1. AsI (C2/m, monoclinic): r²SCAN+rVV10 distance to the next valence band 0.41 eV
2. ZnRh2Se4 (Fd-3m, cubic), hole transport: r²SCAN + spin-orbit coupling (remark: The undoped crystal's own electrons and holes change the coefficient by 10 μV/K or more up to 10¹⁹ per cm³ at 600 K and up to 10²⁰ at 900 K, and the second set's often at heavier doping and lower temperature too. Those values, of which some even have their sign reversed, hang on the gap, and on giving electrons and holes the same relaxation time. r2SCAN usually makes a gap too narrow. HSE06 gives these bands a gap of 1.17 eV) highest power factor over relaxation time (300 K) 26 ×10¹⁰ W/(m K² s), highest power factor over relaxation time (600 K) 29 ×10¹⁰ W/(m K² s), highest power factor over relaxation time (900 K) 28 ×10¹⁰ W/(m K² s)
3. Zn4Ga2MgAl (C2/m), 1 + 1 superlattice: r²SCAN-L density of states within about 0.4 eV of the Fermi level 0.299 states/eV per atom
4. Ca2HfZrP4 (P2/m): r²SCAN states at the Fermi level per eV per atom of its element (Ca 3d) 0.071, states at the Fermi level per eV per atom of its element (Hf 5d) 0.13, states at the Fermi level per eV per atom of its element (Zr 4d) 0.17, states at the Fermi level per eV per atom of its element (P 3p) 0.096
5. Ti3Nb2Rh (Cmmm, orthorhombic): r²SCAN net magnetic moment 0.00 μB per atom
6. Li4MnGeO6 (C2, monoclinic), temperature: 300: HSE06 (remark: without scattering by spins) lattice thermal conductivity in its best direction at 300 K by the Boltzmann equation in HSE06 7.73 W/(m K), mean lattice thermal conductivity with one isotope of each element at 300 K by the Boltzmann equation in HSE06 6.61 W/(m K), lattice thermal conductivity along a at 300 K by the Boltzmann equation in HSE06 7.71 W/(m K), lattice thermal conductivity along b at 300 K by the Boltzmann equation in HSE06 7.16 W/(m K), lattice thermal conductivity along c at 300 K by the Boltzmann equation in HSE06 4.95 W/(m K)
7. PbMgO3 (R3c, rhombohedral): HSE06 calculated band gap 2.07 eV
8. RuC4O4F6 (P-1, triclinic): HSE06 calculated least direct gap 2.11 eV